LaGd₂AcCu₂TiO₁₀ in P2₁; r²SCAN+U; cell volume: 432.8 Å³; number of formula units Z: 2
Zn2Si2P3Sb in C2; HISS; conventional cell volume: 330.3 Å³; number of formula units Z: 2; volume per atom: 20.64 Å³
ZnGe₄O₉ in C2; rigid-ion Morse (force field) (remark: doubtful: it relaxed to a cell whose proportions differ from the given one's by over 8%); volume of the unit cell: 362.8 Å³; number of atoms in the cell: 28; volume per atom: 12.96 Å³
antiperovskite Mn₃PtN; r2SCAN (remark: not the ground state); unit-cell volume: 62.89 Å³; number of atoms in the cell: 5
8H-ZnS in P6₃mc; LDA; conventional cell volume: 296.9 Å³; number of formula units Z: 8; volume per atom: 18.55 Å³
In₄AlGaAs₆ in Cm; r2SCAN; cell volume: 634.6 Å³; number of formula units Z: 2
ordered Hg₀.₅Zn₀.₅Se in P3m1; RPBE; volume of the conventional unit cell: 113.0 Å³; number of atoms in the cell: 4
X1-Lu₂SiO₅; PBE; unit cell volume (Z = 4): 396.6 Å³
HfGeSi₂O₈ in Pm; MACE-MPA-0 (machine-learned potential); unit cell volume: 114.1 Å³; number of formula units Z: 1; volume per atom: 9.511 Å³
LiSbTe2 in P-421m; SevenNet-0 (machine-learned potential) (remark: doubtful: it relaxed to a cell whose proportions differ from the given one's by over 8%); unit cell volume (8 atoms): 250.6 Å³
InAlS₂ in I4/mcm; AM05; unit-cell volume: 363.0 Å³; number of formula units Z: 4
2H delafossite CuGaO₂; PET-MAD-S 1.6 (machine-learned potential); unit-cell volume: 87.23 Å³; number of formula units Z: 2; volume per atom: 10.90 Å³